DFT results

Within r2SCAN+rVV10, Sn₂SBrCl (space group P2/c) is found to have a distance to the next valence band of 1.25 eV.
Within r2SCAN meta-GGA, Li3CaCuN2 (space group Imma) is found to have a distance to the next valence band of 0.02 eV.
Tl₂I₃O₉ (space group P1̄) was studied in r2SCAN meta-GGA, where its distance to the next valence band equals 0.12 eV.
Within r2SCAN meta-GGA, RaSeF₆ (space group R3̄m) is found to have a distance to the next valence band of 1.99 eV.
Within r2SCAN+rVV10, BaAu2SnS4 (space group C2221) is found to have a distance to the next valence band of 0.71 eV.
Within r2SCAN+rVV10, SnK₂Br₆ (space group P4/mnc) is found to have a distance to the next valence band of 0.00 eV.
Within r2SCAN meta-GGA, SrBaSi (space group Pnma) is found to have a distance to the next valence band of 0.00 eV.
SrZn2As2 (space group P-3m1) was studied in r2SCAN meta-GGA, where its distance to the next valence band equals 0.00 eV.
Within r2SCAN meta-GGA, SiP2O7 (space group P21/c) is found to have a distance to the next valence band of 0.30 eV.